Computed values

Compound & Space group & System & Theory & Remark & Result \\
\hline
LaCN$_{2}$F & No. 11 & - & r2SCAN meta-GGA & - & rms atomic displacement of lanthanum per Cartesian direction at 298 K 0.078 angstrom; rms atomic displacement of carbon per Cartesian direction at 298 K 0.089 angstrom; rms atomic displacement of nitrogen per Cartesian direction at 298 K 0.105 angstrom; rms atomic displacement of fluorine per Cartesian direction at 298 K 0.102 angstrom \\
LaFeCo2 & R-3m & - & r2SCAN meta-GGA & - & Co 3d orbital occupancy per atom 7.8; mean energy of the filled cobalt 3d states measured from the Fermi level -2.28 eV \\
glassy Al$_{0.59}$Si$_{0.22}$La$_{0.19}$O$_{1.61}$ & - & - & r2SCAN+rVV10 & a learned potential made the glass & constant-volume specific heat (harmonic approximation, 500 K) 0.732 J g⁻¹ K⁻¹; constant-volume specific heat (harmonic approximation, 600 K) 0.769 J g⁻¹ K⁻¹ \\
Cu$_{2}$LaGe$_{2}$ & No. 139 & (001) face, terminated by half a layer of La over Ge & r2SCAN meta-GGA & - & direction-averaged surface stress (tensile positive) 0.8 N/m \\